r²SCAN predicts that PmBiO₄ [C2/c, monoclinic] has an O 2p electron count per atom (filled states) of 4.9 and a VBM-referenced center of mass of the occupied O 2p partial DOS of -1.78 eV.
r²SCAN gives Sc₃Ni₄P₄ [Immm, orthorhombic] a Sc 3d electron count per atom (filled states) of 2.1, a barycentre of the filled part of the Sc 3d band referenced to the Fermi energy of -3.09 eV, a Ni 3d electron count per atom (filled states) of 8.9, a barycentre of the filled part of the Ni 3d band referenced to the Fermi energy of -2.50 eV, a P 3p electron count per atom (filled states) of 3.9 and a barycentre of the filled part of the P 3p band referenced to the Fermi energy of -4.91 eV.